DFT results

Task: estimate the r²SCAN result for delafossite AgAlO2 (R-3m).
Answer: conventional cell volume (hexagonal axes, 12 atoms) 132.1 Å³

Task: estimate the r²SCAN result for tetragonal KMnZnSb2 (I-4m2).
Answer: conventional cell volume 280.4 Å³ and number of formula units Z 2